Task: estimate the PBEsol, harmonic, at constant volume result for Tl3TaTe4 (thallium tantalum telluride) (I-43m, No. 217).
Answer: harmonic C_v(298 K) from PBEsol 196.0 J/(mol K)

Q: What does PBEsol, harmonic, at constant volume give for CsYZnSe3 (cesium yttrium zinc selenide) (Cmcm, No. 63) (element: Cs)?
A: The harmonic C_v(298 K) from PBEsol is 144.6 J/(mol K).

Task: estimate the PBEsol, harmonic, at constant volume result for Zr3Nb2Ge3B (P63/mcm, No. 193).
Answer: harmonic C_v(298 K) from PBEsol 200.7 J/(mol K)

Task: estimate the PBEsol, harmonic, at constant volume result for HfTcRuSb (P4/nmm) (element: Sb).
Answer: harmonic C_v(298 K) from PBEsol 94.4 J/(mol K)

Task: estimate the PBEsol, harmonic, at constant volume result for KBaAu4 (P6/mmm).
Answer: harmonic C_v(298 K) from PBEsol 147.6 J/(mol K)

Q: What does PBEsol, harmonic, at constant volume give for CsNa2Sb (Fm-3m) (element: Na)?
A: The harmonic C_v(298 K) from PBEsol is 98.0 J/(mol K).

Q: What does PBEsol, harmonic, at constant volume give for Ni4BP (P-6, No. 174)?
A: The harmonic C_v(298 K) from PBEsol is 127.8 J/(mol K).

Task: estimate the PBEsol, harmonic, at constant volume result for NbZn2Ga (P42/mmc).
Answer: harmonic C_v(298 K) from PBEsol 94.0 J/(mol K)

Q: What does PBEsol, harmonic, at constant volume give for LiZr2N3 (lithium zirconium nitride) (C2/m, No. 12)?
A: The harmonic C_v(298 K) from PBEsol is 115.8 J/(mol K).

Q: What does PBEsol, harmonic, at constant volume give for Heusler SmAg2In?
A: The harmonic C_v(298 K) from PBEsol is 98.0 J/(mol K).

Task: estimate the PBEsol, harmonic, at constant volume result for sphalerite (ZnS).
Answer: harmonic C_v(298 K) from PBEsol 45.0 J/(mol K)
Experiment gives it a heat capacity of 46.72 J/(mol K) (zincblende, 273 to 373 K, mean over 0-100 C, Bunsen ice calorimeter).

Task: estimate the PBEsol, harmonic, at constant volume result for NdAl2Ge2 (P-3m1).
Answer: harmonic C_v(298 K) from PBEsol 115.5 J/(mol K)

Task: estimate the PBEsol, harmonic, at constant volume result for TaRhGe (tantalum rhodium germanide) (Pnma, No. 62) (element: Ge).
Answer: harmonic C_v(298 K) from PBEsol 69.9 J/(mol K)

Task: estimate the PBEsol, harmonic, at constant volume result for Ir2ZnAl intermetallic (P4/mmm, No. 123).
Answer: harmonic C_v(298 K) from PBEsol 91.6 J/(mol K)

Task: estimate the PBEsol, harmonic, at constant volume result for Hf2TaGe2 (hafnium tantalum germanide) (P4/mbm, No. 127) (element: Ge).
Answer: harmonic C_v(298 K) from PBEsol 117.5 J/(mol K)

Task: estimate the PBEsol, harmonic, at constant volume result for ZrRuSb (zirconium ruthenium antimonide) (P63mc, No. 186) (element: Sb).
Answer: harmonic C_v(298 K) from PBEsol 71.4 J/(mol K)

Task: estimate the PBEsol, harmonic, at constant volume result for AlB2-type ScB2.
Answer: harmonic C_v(298 K) from PBEsol 47.7 J/(mol K)

Q: What does PBEsol, harmonic, at constant volume give for SrCdBiH (R-3m) (element: Sr)?
A: The harmonic C_v(298 K) from PBEsol is 83.2 J/(mol K).